Crystal & Space group & Method & Remark & Result \\
\hline
Fe$_{21}$Ti$_2$B$_6$ & Fm$\bar{3}$m & DFT-r2SCAN & - & total magnetic moment per formula unit 48.20 μB \\
VHfO$_4$ & P2$_1$/c & PBEsol+U & - & total spin moment per formula unit 1.00 μB \\
Zr$_3$GeSi & Cmmm & r2SCAN+rVV10 & - & M$_{tot}$ per f.u. 0.00 μB \\
A-type Y2O3 & P-3m1 & DFT-r2SCAN & - & M$_{tot}$ per f.u. 0.00 μB \\
Rb$_2$H$_2$TeSe & C2/m & r2SCAN+rVV10 & - & net magnetic moment 0.00 μB per formula unit \\
Mg2V2I3Br5 & Cm & SCAN0 & not the ground state & magnetic moment 6.0 μB/formula unit \\
SnCuO$_3$ & R$\bar{3}$ & DFT-r2SCAN & another spin order may be lower & total magnetic moment 1.0 μB per formula unit \\
Ba$_9$Na$_{13}$K$_5$O$_{18}$ & P31m & r2SCAN+rVV10 & - & total spin moment 0.00 μB/formula unit \\
Mn2CrSn & F-43m & HSE03 & another spin order may be lower & net magnetic moment 13.10 μB/formula unit \\
NiMo & P4/mmm & DFT (LDA) & - & total spin moment 0.00 μB per formula unit \\
π-LuBO$_3$ & - & DFT-r2SCAN & - & total spin moment per formula unit 0.00 μB \\
MgN$_2$O$_6$ & Pa$\bar{3}$ & PBE0 & - & magnetic moment 0.00 μB/formula unit \\
AlGd$_3$O & Pm$\bar{3}$m & DFT-r2SCAN & - & net magnetic moment 0.00 μB per formula unit \\
Nb$_3$GaBa$_4$O$_{12}$ & Im$\bar{3}$m & DFT-r2SCAN & - & magnetic moment per formula unit 1.99 μB \\
CaBaAsF & P4/nmm & DFT-r2SCAN & - & net moment 0.00 μB/formula unit \\
Zr2HgH2 & I4/mmm & r2SCAN+rVV10 & - & total magnetic moment 0.00 μB/formula unit \\
Co3PdNi2 & P3m1 & DFT-r2SCAN & another spin order may be lower & net magnetic moment 7.24 μB per formula unit \\
MnYGe & P4/nmm & DFT-HSE06 & other calculations of this phase find no net moment & magnetic moment per formula unit 3.62 μB \\
CsSrSb & P4/nmm & DFT-r2SCAN & - & total spin moment 0.00 μB per formula unit \\
PuCsF$_4$ & Pnma & r2SCAN+U & - & net moment 5.00 μB/formula unit \\
MnNiO$_3$ & R3c & DFT-HSE06 & - & magnetic moment 1.0 μB per formula unit \\
PrRh2IrB2 & Cccm & r2SCAN+rVV10 & 4f moments left out & total magnetic moment 0.00 μB per formula unit \\
Pt$_6$YB$_2$ & R$\bar{3}$m & DFT-r2SCAN & - & magnetic moment per formula unit 0.00 μB \\
CeTl$_2$P$_2$S$_7$ & P2$_1$/c & RPBE & it relaxed far from the starting structure & magnetic moment per formula unit 1.00 μB \\
AlYSr$_2$O$_5$ & Pbcn & DFT-r2SCAN & - & total moment μ$_{tot}$ 0.00 μB per formula unit \\
AgTi$_4$C$_3$ & P6$_3$/mmc & DFT-r2SCAN & the magnetic order is undecided & total magnetic moment 0.25 μB per formula unit \\
Zr$_7$Al$_4$Fe$_4$Ca$_{12}$GeSi$_4$O$_{48}$ & P1 & r2SCAN+U & - & total spin moment 0.00 μB/formula unit \\
PtGeTe$_3$ & R3m & optB86b-vdW & - & total spin moment per formula unit 0.00 μB \\
SnS & P4/nmm & optB86b-vdW & - & total spin moment per formula unit 0.00 μB \\
PtMg$_4$F$_{12}$ & P2$_1$2$_1$2 & DFT-r2SCAN & - & M$_{tot}$ per f.u. 0.00 μB \\
AuK & Pm$\bar{3}$m & DFT-r2SCAN & - & total magnetic moment 0.00 μB/formula unit \\
MgNi3Ge2 & P6mm & DFT-PBEsol & - & M$_{tot}$ per f.u. 0.00 μB \\